## monoclinic strontium manganese nitride Sr$_5$Mn$_2$N$_6$ (No. 15)
DFT (r2SCAN) results
B/G ratio: 1.99
v$_l$: 5.32 km/s
transverse speed of sound: 2.92 km/s
v$_m$: 3.26 km/s
Debye characteristic temperature: 377 K
κ$_{min}$: 0.94 W/(m K)

## BaNiPu2S4 (Cmcm)
DFT (r2SCAN) results
single-crystal elastic constant C11: 126 GPa
single-crystal elastic constant C12: 50.3 GPa
single-crystal elastic constant C13: 29.9 GPa
single-crystal elastic constant C22: 106 GPa
single-crystal elastic constant C23: 48.6 GPa
single-crystal elastic constant C33: 121 GPa

## monoclinic AgPtTeO$_6$ (112) surface (No. 15), 2 O termination above 2 O and PtTe
DFT (r2SCAN) results
workfunction: 6.60 eV

## hexagonal yttrium platinum indium silicide Y$_3$PtIn$_3$Si$_2$ (No. 189)
DFT (r2SCAN) results
imaginary part of the interband dielectric function at 3 eV: 19
imaginary part of the interband dielectric function at 5 eV: 7.1

## tetragonal scheelite BiVO$_4$
MS0 results
remark: doubtful: it includes the strain energy of another functional's geometry
enthalpy of formation: -2.03 eV per atom

## tetragonal Ba$_2$ZnGa$_7$ intermetallic (No. 115)
DFT (r2SCAN) results
imaginary part of the interband dielectric function at 3 eV: 18
imaginary part of the interband dielectric function at 5 eV: 5.7

## Tl3NpO6 (Fm-3m)
hybrid DFT (HSE06) results
theoretical min. direct gap: 1.66 eV
theoretical band gap with SOC: 1.39 eV
theoretical direct gap E$_g$,dir with spin-orbit coupling included: 1.39 eV

## tetragonal FePtCu$_2$ intermetallic (No. 99)
DFT (PBEsol) results
softest optical mode frequency at q = 0 (negative if unstable): 111.1 cm-1

## ScCrV2O6 (P1)
r2SCAN+U results
remark: without LO-TO splitting
maximum zone-center phonon frequency (no LO-TO splitting): 661 cm-1

## Chevrel phase LiMo$_6$Se$_8$ (No. 148)
DFT (r2SCAN) results
remark: metallic, and in good metals electrons carry most of the heat
B/G ratio: 4.10
v$_l$: 3.05 km/s
transverse speed of sound: 1.31 km/s
v$_m$: 1.48 km/s
Debye characteristic temperature: 160 K
κ$_{min}$: 0.42 W/(m K)

## cubic MgHfPd$_2$ intermetallic (No. 225)
LAK results
DOS within ~0.2 eV of E$_F$: 0.538 states/eV per atom
⟨v$_F$⟩: 6.398 10⁵ m/s

## α-quartz GeO$_2$, substitutional P impurity at the Ge site paired with the Ge vacancy
hybrid DFT (HSE06) results
remark: P_Ge–v_Ge(-3) may not be converged; P_Ge–v_Ge can rearrange into a lower defect; v_Ge(-4) may not be converged; v_Ge can rearrange into a lower defect
complex binding energy for P$_{Ge}^{•}$ + V$_{Ge}$′′′′ ⇌ (P$_{Ge}$–V$_{Ge}$)′′′ (positive means attraction): 2.76 eV